DFT results

Task: estimate the PBE0 result for Hf substituting for La paired with Ge substituting for La in A-La2O3 (remark: the host may rearrange around Ge_La–Hf_La(0); the host may rearrange around Ge_La–Hf_La(-2)).
Answer: E(0/2−) - E_VBM 4.75 eV

Task: estimate the DD-RSH-CAM result for an O-site vacancy in TeO2 [C2/c, No. 15] (remark: further charges may be stable).
Answer: E(2+/0) - E_VBM 2.19 eV, E_CBM - E(2+/0) 2.49 eV, E(0/2−) - E_VBM 3.84 eV and E_CBM - E(0/2−) 0.84 eV

Task: estimate the r2SCAN with HSE06 band edges result for a H interstitial defect in Mo4Na3K5O16 [P1, No. 1].
Answer: E(1+/1−) - E_VBM 4.36 eV and E_CBM - E(1+/1−) 1.52 eV

Q: What does HSE give for Mg on Al's site in Al4C2SeS [I-4]?
A: The E(0/1−) - E_VBM is 0.84 eV and the E_CBM - E(0/1−) is 1.45 eV.

Task: estimate the HSE result for Cl substituting for S in 2H-WS2.
Answer: E(1+/0) - E_VBM 1.11 eV and E_CBM - E(1+/0) 0.48 eV

Q: What does r2SCAN with HSE06 band edges give for V on Ca's site in CaV2O6 [C2/m]?
A: The E(3+/2+) - E_VBM is 1.22 eV, the E_CBM - E(3+/2+) is 3.29 eV, the E(2+/1+) - E_VBM is 2.08 eV, the E_CBM - E(2+/1+) is 2.43 eV, the E(1+/0) - E_VBM is 3.17 eV and the E_CBM - E(1+/0) is 1.34 eV.

Q: What does HSE give for Zn substituting for In in rhombohedral In2O3?
A: The E(1+/0) - E_VBM is 0.44 eV, the E_CBM - E(1+/0) is 2.30 eV, the E(0/1−) - E_VBM is 0.66 eV and the E_CBM - E(0/1−) is 2.08 eV.

Q: What does r2SCAN with HSE06 band edges give for N substituting for O in In2Sr2O5 [C2/m, No. 12] (4i site at (0.35, 0, 0.08))?
A: The E(0/1−) - E_VBM is 1.67 eV and the E_CBM - E(0/1−) is 1.36 eV.

Task: estimate the r2SCAN+rVV10 with HSE06 band edges result for a Zr-on-Sn antisite defect in Sn2Zr3Se8 [C2/m, No. 12] (remark: further charges may be stable).
Answer: E(2+/1+) - E_VBM 0.89 eV, E_CBM - E(2+/1+) 0.01 eV, E(1+/0) - E_VBM 0.90 eV and E_CBM - E(1+/0) 0.00 eV

Task: estimate the r2SCAN with HSE06 band edges result for Si vacancy in Ag2ZnSiS4 [Pc] (remark: further charges may be stable).
Answer: E(2+/1+) - E_VBM 0.78 eV, E_CBM - E(2+/1+) 2.17 eV, E(1+/0) - E_VBM 0.94 eV, E_CBM - E(1+/0) 2.01 eV, E(0/1−) - E_VBM 1.41 eV and E_CBM - E(0/1−) 1.55 eV

Task: estimate the HSE result for Sn on Mg's site in Mg2SnSiAs4 [I-4] (site 2a at 0 0 0).
Answer: E(2+/1+) - E_VBM 1.33 eV, E_CBM - E(2+/1+) 0.56 eV, E(1+/0) - E_VBM 1.40 eV and E_CBM - E(1+/0) 0.49 eV

Task: estimate the HSE result for interstitial Cu in amorphous Si4O5N2 (mean over sites) (remark: this method failed its lab check in oxides; a learned potential made the glass; HSE06 spreads holes too much in silica).
Answer: E(1+/0) - E_VBM 3.62 eV, E_CBM - E(1+/0) 1.83 eV, E(0/1−) - E_VBM 2.88 eV, E_CBM - E(0/1−) 2.57 eV, E(1+/1−) - E_VBM 3.25 eV and E_CBM - E(1+/1−) 2.20 eV

Q: What does DD-RSH-CAM give for an In-on-Sb antisite defect in InSbO4 [P2_1/c, No. 14] (remark: further charges may be stable)?
A: The E(0/1−) - E_VBM is 1.16 eV, the E_CBM - E(0/1−) is 2.86 eV, the E(1−/2−) - E_VBM is 2.71 eV and the E_CBM - E(1−/2−) is 1.31 eV.

Task: estimate the HSE result for a Hf-site vacancy in Hf3O3N2 [Cmcm, No. 63] (on the 4c site with fractional coordinates (0, 0.19, 0.25)).
Answer: E(2+/1+) - E_VBM 1.59 eV, E_CBM - E(2+/1+) 2.99 eV, E(1+/0) - E_VBM 1.90 eV, E_CBM - E(1+/0) 2.68 eV, E(0/4−) - E_VBM 2.32 eV and E_CBM - E(0/4−) 2.25 eV

Task: estimate the r²SCAN result for W substituting for Ti in amorphous O-Ti (33.3 at.% Ti, balance O) (arithmetic mean over sites) (remark: the same calculation in HSE06 failed its lab check; a learned potential made the glass).
Answer: E(2+/1+) - E_VBM 2.70 eV, E(1+/0) - E_VBM 2.93 eV, E(0/1−) - E_VBM 2.87 eV, E(2+/0) - E_VBM 2.82 eV and E(1+/1−) - E_VBM 2.90 eV

Task: estimate the r2SCAN+rVV10 with HSE06 band edges result for an In-site vacancy in InAgGeTe4 [I-4, No. 82] (remark: further charges may be stable).
Answer: E(0/1−) - E_VBM 0.03 eV, E_CBM - E(0/1−) 1.32 eV, E(1−/2−) - E_VBM 0.94 eV, E_CBM - E(1−/2−) 0.41 eV, E(2−/3−) - E_VBM 1.06 eV and E_CBM - E(2−/3−) 0.29 eV

Q: What does r2SCAN+rVV10 with HSE06 band edges give for Ga vacancy in beta-GaS [P63/mmc] (remark: further charges may be stable)?
A: The E(0/1−) - E_VBM is 0.32 eV, the E_CBM - E(0/1−) is 2.01 eV, the E(1−/3−) - E_VBM is 2.30 eV and the E_CBM - E(1−/3−) is 0.03 eV.

Q: What does r²SCAN give for an O-site vacancy paired with Si substituting for Al in α-Al2O3 (remark: Si_Al–v_O can rearrange into a lower defect)?
A: The E(3+/2+) - E_VBM is 2.18 eV, the E(2+/1+) - E_VBM is 2.61 eV, the E(1+/1−) - E_VBM is 5.53 eV and the E(1−/2−) - E_VBM is 6.05 eV.

Task: estimate the HSE result for the O self-interstitial paired with Al substituting for Ga in beta-Ga2O3 [C2/m, No. 12].
Answer: E(1+/0) - E_VBM 1.46 eV, E_CBM - E(1+/0) 2.72 eV, E(0/2−) - E_VBM 3.26 eV and E_CBM - E(0/2−) 0.93 eV

Task: estimate the HSE result for a Cu interstitial defect in wurtzite BeTe.
Answer: E(1+/0) - E_VBM 2.08 eV, E_CBM - E(1+/0) 0.84 eV, E(0/1−) - E_VBM 2.43 eV and E_CBM - E(0/1−) 0.48 eV

Task: estimate the HSE result for Sm substituting for Te in zincospiroffite (Zn2Te3O8) (frac. coords [0.14, 0.2, 0.05], Wyckoff symbol 8f) (remark: further charges may be stable; 4f levels left out).
Answer: E(1+/1−) - E_VBM 1.34 eV and E_CBM - E(1+/1−) 3.41 eV

Q: What does r2SCAN with HSE06 band edges give for Mg substituting for Ho in Ho2Si4CN6 [P2_1/c, No. 14] (4e (0.17, 0.07, 0.91)) (remark: further charges may be stable; 4f levels left out)?
A: The E(0/1−) - E_VBM is 0.81 eV and the E_CBM - E(0/1−) is 3.62 eV.

Task: estimate the HSE result for F substituting for Se in AlCuSeS [I2_12_12_1, No. 24].
Answer: E(1+/1−) - E_VBM 1.73 eV and E_CBM - E(1+/1−) 0.89 eV

Q: What does HSE give for Si substituting for Ga paired with F substituting for N in hexagonal GaN?
A: The E(3+/1+) - E_VBM is 2.06 eV and the E_CBM - E(3+/1+) is 1.14 eV.